crystal	space group	system	theory	remark	result
MnPt₂Ni₃	Pmmm, no. 47	pressure: 12 GPa	GGA-PBEsol	doubtful	net magnetization 0.59 μB/atom
BiSbV₂O₈	P2, no. 3	(100) in-plane biaxial strain of +1.5%	r2SCAN meta-GGA	-	lowest zone-centre optic mode frequency (negative when imaginary) 17.07 cm^-1; mean electronic dielectric constant ε∞ 4.242; n_avg (long-wavelength limit, mean over directions) 2.060
Ba₂Mg₃Ga	R3̄m, no. 166	-	r2SCAN meta-GGA	-	incompressibility 26 GPa
La8PtAu2	C2/m	-	r2SCAN meta-GGA	-	single-crystal elastic constant C46 2.8 GPa